First-principles data

formula	space group	system	theory	remark	result
LiSrPuO5	C2/c	-	r2SCAN	-	m*_DOS (electrons) 7.0 m₀; CB effective density of states at 300 K 4.6e+20 cm^-3; energy separation to the next conduction band of the same spin 0.04 eV; effective mass (holes) 3.1 m₀; m*_DOS,h 3.7 m₀; valence band effective density of states Nv at 300 K 1.8e+20 cm^-3
Ga2GeO4	Ama2	electron carriers	r2SCAN + spin-orbit coupling	-	Seebeck coefficient S at T = 600 K and doping concentration 1e+18 cm⁻³ -752 uV/K; Seebeck coefficient S at T = 600 K and doping concentration 1e+19 cm⁻³ -554 uV/K; Seebeck coefficient S at T = 600 K and doping concentration 1e+20 cm⁻³ -359 uV/K; Seebeck coefficient S at T = 600 K and doping concentration 1e+21 cm⁻³ -184 uV/K
CaPb2S3	I4/mmm	-	PBEsol	-	θD^el 263.4 K
Ba3MoO6	C2/m	V_O defect, Wyckoff site 4i, x = 0.3, y = 0, z = 0.2	r2SCAN with HSE06 band edges	further charges may be stable; The perfect crystal gains by a distortion that a defect or a carrier set off in another calculation, so it is probably unstable at 0 K, and these numbers are for the undistorted form	no. of unpaired e⁻ (charge +2) 0.00; no. of unpaired e⁻ (charge +1) 1
ferrous bromide	Ibam	-	r2SCAN+U+rVV10 shifted to the HSE06 gap	-	direct optical absorption onset E_onset at 1 μm⁻¹ 3.75 eV; computed absorption onset relative to the band gap 0.22 eV; direct optical absorption onset E_onset at 10 μm⁻¹ 4.42 eV; α at 589 nm (direct transitions only) 0.00 per μm; limiting efficiency of a 0.5-micrometre-thick solar cell based on the direct absorption spectrum 0.5 %
Al2BiSb	I-42d	electrons	HSE06 + spin-orbit coupling	-	Seebeck coefficient S at T = 600 K and doping concentration 1e+18 cm⁻³ -429 uV/K; Seebeck coefficient S at T = 600 K and doping concentration 1e+19 cm⁻³ -288 uV/K; Seebeck coefficient S at T = 600 K and doping concentration 1e+20 cm⁻³ -183 uV/K; Seebeck coefficient S at T = 600 K and doping concentration 1e+21 cm⁻³ -78 uV/K
Ca5LaAu6	Cmmm	-	r2SCAN	-	11 component of the elastic stiffness tensor in Voigt notation 90.7 GPa; 12 component of the elastic stiffness tensor in Voigt notation 40.0 GPa; 13 component of the elastic stiffness tensor in Voigt notation 43.7 GPa; 22 component of the elastic stiffness tensor in Voigt notation 93.7 GPa; 23 component of the elastic stiffness tensor in Voigt notation 43.3 GPa; 33 component of the elastic stiffness tensor in Voigt notation 87.1 GPa
Cs2FeSe2	Ibam	-	r2SCAN+rVV10	-	energy above the convex hull 25 meV atom⁻¹; E_coh 3.44 eV atom⁻¹; density 4.62 g cm⁻³